First-principles data

DFT-PBEsol gives hexagonal diamond Si a unit cell volume of 80.02 Å³, a number of atoms in the cell of 4 and a volume per atom of 20.01 Å³.
r2SCAN+D3(BJ)+SOC predicts that GaAl3N2Sb2 in #35 has a unit cell volume of 296.1 Å³ and a number of formula units Z of 2.
DFT-PBEsol gives HfMo3 in P4/mmm a volume of the conventional unit cell of 65.18 Å³ and a number of atoms in the cell of 4.
DFT-PBEsol gives CuNiAl in #47 a unit cell volume of 41.84 Å³ and a number of formula units Z of 1.
DFT (r2SCAN) gives CoNiAlSi2 in #156 a conventional cell volume of 61.25 Å³, a number of atoms in the cell of 5 and a volume per atom of 12.25 Å³.
hybrid DFT (HSE06) predicts that InAlGa2O6 in #8 has a volume of the unit cell of 221.0 Å³ and a number of formula units Z of 2.
hybrid DFT (HSE06) predicts that Na2LiNb3Rh3In3 in #44 has a volume of the conventional unit cell of 394.0 Å³, a number of formula units Z of 2 and a volume per atom of 16.42 Å³.
MS-B86bl gives SrCaAg4S4 in C2/m a unit cell volume of 439.3 Å³ and a number of formula units Z of 2.
PET-MAD-S 1.6+D3(BJ) (machine-learned potential) gives CdHg3Te4 in R3m a cell volume (hexagonal axes) of 834.4 Å³ and a number of formula units Z of 3.
DFT (LDA) gives Ti3Co3GeSi2 in #174 a unit-cell volume of 112.3 Å³ and a number of atoms in the cell of 9.
DFT-PBEsol gives zinc-blende HgTe a unit cell volume (Z = 4) of 275.9 Å³.
DFT (r2SCAN) gives Ca4Fe3CrO8 in #111 a unit cell volume of 194.9 Å³ and a number of formula units Z of 1.